Computed values

Compound	Space group	Theory	Result
In2AlBi3	Cm	DFT-PBEsol	unit cell volume (Z = 2) 334.4 Å³
K2NaVO8	I-42m	DFT-PBEsol	unit cell volume (Z = 2) 316.3 Å³; volume per atom 13.18 Å³
LiScRhSn	F-43m	DFT-PBE	unit cell volume 272.3 Å³; number of atoms in the cell 16
Cd5STe4	R3m	PET-MAD-S 1.6 (machine-learned potential)	unit cell volume (hexagonal axes, 30 atoms) 993.2 Å³
Cs2HgSe	Fm-3m	DFT-PBEsol	unit cell volume (16 atoms) 604.9 Å³
NdCuIn	P-62m	DFT-r2SCAN	unit cell volume (Z = 3) 201.8 Å³
rock-salt radium selenide	Fm-3m	SCAN+rVV10	unit cell volume 314.3 Å³; number of formula units Z 4
Ca2Cd2SbAsI2	Fmm2	PET-OMat-S+D3(BJ) (machine-learned potential)	unit cell volume (Z = 4) 1267 Å³; volume per atom 39.58 Å³
BaZnGa	P63/mmc	PET-OMat-S (machine-learned potential)	unit cell volume 177.9 Å³; number of atoms in the cell 6; volume per atom 29.65 Å³
rock-salt sodium chloride	-	rev-vdW-DF2	unit cell volume (Z = 4) 181.0 Å³
Al2Ge2O7	C2/m	DFT-PBEsol	unit cell volume 237.2 Å³; number of atoms in the cell 22
Ca2RuRh3Si4	P-4m2	DFT-r2SCAN	unit cell volume (Z = 1) 166.9 Å³
Li2Ca7Mg12P12S2	P3m1	DFT-HSE06	unit cell volume (Z = 1) 740.2 Å³; volume per atom 21.15 Å³
In4P2AsSb	P3m1	WC	unit cell volume 224.8 Å³; number of formula units Z 1; volume per atom 28.10 Å³
Mo2Sb2Te	P-4c2	r²SCAN+rVV10	unit cell volume 415.6 Å³; number of formula units Z 4
Mg2Ge	P63/mmc	DFT-PBEsol	unit cell volume 115.2 Å³; number of formula units Z 2
ZnPb3S3Se	Amm2	SevenNet-0 (machine-learned potential)	unit cell volume (16 atoms) 412.5 Å³; volume per atom 25.78 Å³
SrBi2Fe2O7	R32	PBE+U	unit cell volume (hexagonal axes, 36 atoms) 667.4 Å³; volume per atom 18.54 Å³
Rb2PaOCl5	I4mm	r²SCAN+rVV10	unit cell volume 523.1 Å³; number of formula units Z 2
CaPtAs	P-6m2	vdW-DF2	unit cell volume 70.05 Å³; number of formula units Z 1
CsBe2BO3F2	R32	DFT-PBEsol	unit cell volume (hexagonal axes, 27 atoms) 365.8 Å³
Ca2YNbO6	Cc	DFT-r2SCAN	unit cell volume (40 atoms) 588.8 Å³
MgZn2Sb2	P-3m1	TM	unit cell volume (5 atoms) 112.9 Å³
TaWRu3Co3	P4mm	MACE-MPA-0 (machine-learned potential)	unit cell volume (Z = 1) 107.6 Å³; volume per atom 13.44 Å³